Calculations on Pb$_{2}$HfTiO$_{6}$ in P4mm with r²SCANh yield a conventional cell volume of 134.8 Å³ and a number of formula units Z of 1. With GGA-PBE, we obtain for SrNi$_{2}$As$_{2}$ in I4/mmm a conventional cell volume of 182.5 Å³ and a number of atoms in the cell of 10. With HSE, we obtain for MgGaON in Pca21 a conventional cell volume of 187.5 Å³ and a number of formula units Z of 4. Calculations on Ge2VSe4 in R-3m with r²SCAN+rVV10 yield a conventional cell volume (hexagonal axes, Z = 3) of 462.0 Å³. With GGA-PBEsol, we obtain for In2BiTe in P4/mmm a conventional cell volume (4 atoms) of 117.9 Å³. Calculations on V4C3 in Cmmm with r²SCAN yield a conventional cell volume (Z = 2) of 138.0 Å³. Calculations on silica in Cc with non-SCC DFTB (tight binding) yield a conventional cell volume (24 atoms) of 343.1 Å³. Calculations on MnCoZn2 in I4/mmm with r²SCAN yield a conventional cell volume of 205.0 Å³ and a number of formula units Z of 4. With MACE-MPA-0 (machine-learned potential), we obtain for MgAg2GeSe4 in Ama2 a conventional cell volume (Z = 4) of 865.3 Å³. With PET-OMAD-S (machine-learned potential), we obtain for Hf2WAl3 in R-3m a conventional cell volume (hexagonal axes, Z = 3) of 308.5 Å³. Calculations on W2S3 in P21/m with SevenNet-l3i5 (machine-learned potential) yield a conventional cell volume of 165.0 Å³ and a number of atoms in the cell of 10. Calculations on IrSbSe in Pmn2$_{1}$ with r²SCAN+rVV10 yield a conventional cell volume (6 atoms) of 124.1 Å³.